Calculated properties

We ran r2SCAN+U on NaWF6 (C2/m) and found that its volume of the unit cell is 266.9 Å³ and its number of formula units Z is 2. We ran DFT-r2SCAN on PdVSe4 (R-3m) and found that its unit cell volume (hexagonal axes, Z = 3) is 410.9 Å³ and its volume per atom is 22.83 Å³. When TaNiPt$_2$ (#139) is calculated with DFT-r2SCAN, the unit cell volume (Z = 2) is 115.8 Å³. When BeCd5S6 (P3m1) is calculated with DFT-HSE06, the volume of the conventional unit cell (Z = 1) is 284.9 Å³ and the volume per atom is 23.74 Å³. When Ta3Nb3Ru2C4 (P-3m1) is calculated with DFT-PBE, the unit cell volume is 157.4 Å³, the number of formula units Z is 1 and the volume per atom is 13.12 Å³. We ran DFT-PBEsol on Pd10CdIn (C2/m) (remark: doubtful: it relaxed to a cell whose proportions differ from the given one's by over 8%) and found that its conventional cell volume is 364.3 Å³, its number of atoms in the cell is 24 and its volume per atom is 15.18 Å³. We ran rev-vdW-DF2 on ordered TiS$_{1.5}$Te$_{0.5}$ (#6) and found that its conventional cell volume (6 atoms) is 126.4 Å³. When Cs$_3$RuO$_4$ (#139) is calculated with PET-OMat-S (machine-learned potential), the unit-cell volume is 383.3 Å³ and the number of atoms in the cell is 16. When Ta$_9$Cu (#65) is calculated with EAM (force field), the volume of the conventional unit cell is 351.0 Å³ and the number of formula units Z is 2. When C-type Sc$_2$O$_3$ is calculated with vdW-DF2, the volume of the conventional unit cell is 1006 Å³ and the number of atoms in the cell is 80. When Cs$_2$Pd$_3$Ir$_6$Te$_{12}$ (#162) is calculated with DFT-r2SCAN, the cell volume V (23 atoms) is 625.8 Å³. We ran r2SCAN+rVV10 on Ag2MgSiSe4 (Pc) and found that its unit cell volume is 396.2 Å³ and its number of atoms in the cell is 16. We ran AM05 on K$_2$SrSiO$_4$ (#121) and found that its cell volume (Z = 2) is 267.8 Å³ and its volume per atom is 16.74 Å³. We ran SevenNet-0 (machine-learned potential) on ZrTiN$_2$ (#51) and found that its unit cell volume is 89.00 Å³, its number of formula units Z is 2 and its volume per atom is 11.12 Å³. When SiGe (P-6m2) is calculated with GFN1-xTB (tight binding), the conventional cell volume is 92.72 Å³, the number of formula units Z is 2 and the volume per atom is 23.18 Å³. When CrN (#139) is calculated with DFT-PBEsol, the unit cell volume is 33.77 Å³ and the number of atoms in the cell is 4. We ran DFT-r2SCAN on Na$_4$BaAs$_2$ (#166) and found that its cell volume V (hexagonal axes, 21 atoms) is 566.4 Å³ and its volume per atom is 26.97 Å³. When AlBP2 (Amm2) is calculated with PBE+D3(BJ), the unit cell volume is 433.3 Å³ and the number of atoms in the cell is 24. When CSi$_3$ (#148) is calculated with DFT-r2SCAN (remark: doubtful: the cells may differ in a second way, such as a distortion that only some of them made, so their differences needn't come from the stated change), the unit cell volume (hexagonal axes, Z = 6) is 323.3 Å³. When rhombohedral perovskite LaAlO$_3$ is calculated with r2SCAN+rVV10, the unit cell volume (hexagonal axes, 30 atoms) is 324.6 Å³. When CaSnSb (#63) is calculated with r2SCAN+rVV10, the cell volume V (Z = 4) is 329.0 Å³. When MgIn$_3$ (#221) is calculated with PET-OMAD-S (machine-learned potential), the cell volume V is 95.38 Å³ and the number of atoms in the cell is 4. When Y$_2$NiSi$_2$ (#12) is calculated with SevenNet-l3i5 (machine-learned potential), the cell volume is 379.7 Å³ and the number of formula units Z is 4. When GdLuCo$_2$Si$_2$ (#74) is calculated with MACE-MPA-0 (machine-learned potential), the volume of the unit cell (24 atoms) is 415.6 Å³. When CuCdPu$_2$O$_8$ (#65) is calculated with r2SCAN+U, the unit-cell volume (24 atoms) is 311.3 Å³. When ZrTiTa$_2$Ge$_2$ (#107) is calculated with DFT-HSE06, the unit cell volume is 213.5 Å³, the number of atoms in the cell is 12 and the volume per atom is 17.79 Å³. When NaCl-type CeN is calculated with DFT-PBEsol, the unit cell volume (Z = 4) is 124.2 Å³. When YAg4 (I4/m) is calculated with DFT-r2SCAN, the cell volume V (10 atoms) is 192.8 Å³ and the volume per atom is 19.28 Å³. We ran DFT-r2SCAN on CrPd$_2$Pt$_8$ (#12) and found that its unit cell volume is 330.9 Å³ and its number of formula units Z is 2. When PtNiCu$_6$ (#123) is calculated with MACE-MPA-0 (machine-learned potential), the cell volume V is 98.94 Å³ and the number of atoms in the cell is 8. We ran DFT-PBEsol on beta-Ga2O3 (C2/m) and found that its conventional cell volume is 211.6 Å³ and its number of formula units Z is 4. When AgZnGaTe$_3$ (#20) is calculated with r2SCAN+rVV10, the volume of the conventional unit cell is 706.1 Å³ and the number of formula units Z is 4.